DFT results

compound; space group; case; method; result
KMgInSb2; I-4m2; -; r²SCAN; ε∞ (r2SCAN) 9.53
molybdenum sulfoselenide; P63mc, No. 186; temperature: 300, bands: hse06, carriers: holes, doping: 19; strained cells' levels (r2SCAN, without spin-orbit coupling); deformation potential E_def of the valence band 4.4 eV
Na2PtAs2; Cmcm; -; GGA-PBE; formation enthalpy -0.44 eV per atom
BaPt2B2; Cmcm; -; r²SCAN; "ρ 9.23 g/cm³; ΔE vs. competing phases 96 meV per atom; cohesive energy of the solid 5.72 eV per atom; density of states at the Fermi energy 0.41 per eV per atom"